First-principles data

Crystal, Space group, Functional, Result
Sn2CoLi4S7, "C2, no. 5", ωB97X, highest spin magnetic moment among all atomic sites 2.579 μ_B
Ce2NCl2F, "Ibam, no. 72", r2SCAN+U, Bader partial charge averaged over Ce sites 2.02 e; Bader partial charge averaged over N sites -1.63 e; Bader partial charge averaged over Cl sites -0.79 e; Bader partial charge averaged over F sites -0.83 e